DFT results

At the r2SCANh, of the electrons alone, at long wavelengths level, Nb₂Sr₄O₉ (space group P6₃/m, No. 176) shows a Δn of 0.101 and a RI of 1.850.
According to HSE06, of the electrons alone, at long wavelengths, Li2O (space group Fm-3m) has a Δn of 0.000 and a RI of 1.640. Experiment gives it a refractive index of 1.644 (cubic, at 589 nm, 298 K).
At the r2SCAN, of the electrons alone, at long wavelengths level, TiZr₇Zn₈N₁₆ (space group Pm, No. 6) shows a Δn of 0.105 and a RI of 2.598.
At the r2SCANh, of the electrons alone, at long wavelengths level, InKO₂ (space group R3̄m, No. 166) shows a Δn of 0.155 and a RI of 1.860.
At the HSEsol, of the electrons alone, at long wavelengths level, sulvanite-type copper tantalum selenide shows a Δn of 0.000 and a RI of 2.443.
According to HSE06, on the structure from r2SCAN+U, of the electrons alone, at long wavelengths, V₂SiO₄ (space group Fd3̄m, No. 227) has a Δn of 0.000 and a RI of 2.086.